{"formula": "Zr2TaC2", "sg": "C2/c", "case": "partner: MgO(001), face: (1 0 -1)", "xc": "DFT-PBEsol", "adhesion energy per unit area on MgO(001) calculated with PBEsol [J m⁻²]": 0.49, "PBEsol wetting ratio with MgO(001)": 0.12, "γ_int with MgO(001) (PBEsol) [J m⁻²]": 2.63}